Q: What does r²SCAN+rVV10 with HSE06 band edges give for a silver vacancy (VAg) in Ag1 Cd1 Cu1 Si1 Te4 (space group I$\bar{4}$) (growth conditions giving the lowest defect formation energy)?
A: The midgap formation energy is -0.07 eV.

Task: estimate the r²SCAN with HSE06 band edges result for a native copper interstitial (Cu$_{\mathrm{i}}$) in Ag1 Cu2 P1 S4 (space group I$\bar{4}$2m) (growth conditions giving the lowest defect formation energy) (remark: further charges may be stable).
Answer: midgap formation energy 1.71 eV

Q: What does r²SCAN with HSE06 band edges give for antisite zinc on the silicon sublattice (ZnSi) in wurtzite-stannite CZSiS (growth conditions giving the lowest defect formation energy)?
A: The midgap formation energy is 0.69 eV.

Q: What does r²SCAN+rVV10 with HSE06 band edges give for fluorine substituting for selenium (FSe) in As1 Sb1 Se3 (space group Pnma) (4c site (0.17, 0.25, 0.97), most favorable growth conditions for this defect)?
A: The midgap formation energy is 0.53 eV.

Task: estimate the r²SCAN with HSE06 band edges result for a beryllium vacancy (VBe) in Be4 Se1 Te3 (space group P$\bar{4}$m2) (Wyckoff site 2g, x = 0, y = 0.5, z = 0.61, growth conditions minimizing the defect's E$_{form}$) (remark: further charges may be stable).
Answer: midgap formation energy 0.55 eV

Task: estimate the r²SCAN with HSE06 band edges result for interstitial hydrogen (H$_{\mathrm{i}}$) in zinc diarsenide (ZnAs$_{2}$) (space group P4$_{3}$2$_{1}$2) (growth conditions giving the lowest defect formation energy).
Answer: midgap formation energy 1.66 eV

Q: What does r²SCAN+rVV10 with HSE06 band edges give for nitrogen substituting for sulfur (NS) in Ge2 S3 (space group Pnma) (4c site (0.27, 0.25, 0.71), most favorable growth conditions for this defect) (remark: further charges may be stable)?
A: The midgap formation energy is 2.22 eV.

Task: estimate the r²SCAN with HSE06 band edges result for Fe on Ni's site in CuNiSbS3 (space group P212121) (in the growth that favours it most) (remark: further charges may be stable).
Answer: midgap formation energy 0.90 eV

Task: estimate the r²SCAN with HSE06 band edges result for interstitial hydrogen (H$_{\mathrm{i}}$) in Rh1 Sb1 Zr1 (space group F$\bar{4}$3m) (growth conditions giving the lowest defect formation energy).
Answer: midgap formation energy 1.68 eV

Q: What does r²SCAN with HSE06 band edges give for a native fluorine interstitial (F$_{\mathrm{i}}$) in Ac1 F1 S1 (space group P4/nmm) (growth conditions giving the lowest defect formation energy)?
A: The midgap formation energy is 1.97 eV.

Task: estimate the r²SCAN+rVV10 with HSE06 band edges result for a sulfur vacancy (VS) in As1 S2 Sb2 (space group C2/m) (4i site at (0.4, 0, 0.07), under the growth conditions most favorable for the defect).
Answer: midgap formation energy 0.88 eV

Q: What does r²SCAN+rVV10 with HSE06 band edges give for Te vacancy in BiSb3Te6 (space group R3m) (site 3a at 0 0 0.91, in the growth that favours it most) (remark: further charges may be stable)?
A: The midgap formation energy is 1.40 eV.

Task: estimate the r²SCAN with HSE06 band edges result for antisite gold on the barium sublattice (AuBa) in Ag1 Au1 Ba4 O6 (space group Cmcm) (Wyckoff site 8g, x = 0.15, y = 0.93, z = 0.25, growth conditions minimizing the defect's E$_{form}$) (remark: further charges may be stable).
Answer: midgap formation energy 1.93 eV

Task: estimate the r²SCAN with HSE06 band edges result for fluorine substituting for oxygen (FO) in calcite-type scandium orthoborate (growth conditions giving the lowest defect formation energy).
Answer: midgap formation energy 0.18 eV

Task: estimate the r²SCAN with HSE06 band edges result for interstitial hydrogen (H$_{\mathrm{i}}$) in β-lead(II) tellurite (growth conditions giving the lowest defect formation energy).
Answer: midgap formation energy 0.24 eV

Q: What does r²SCAN with HSE06 band edges give for lanthanum substituting for barium (LaBa) in B1 Ba1 Bi1 S4 (space group C2/m) (growth conditions giving the lowest defect formation energy) (remark: further charges may be stable)?
A: The midgap formation energy is -0.05 eV.